Formula, Symmetry, Method, Result
GaLuN2, "P4/mmm, tetragonal", GGA-PBEsol, unit cell volume 46.40 Å³; number of formula units Z 1
WTaKO6, "Ima2, orthorhombic", r²SCAN, unit cell volume (36 atoms) 565.2 Å³; volume per atom 15.70 Å³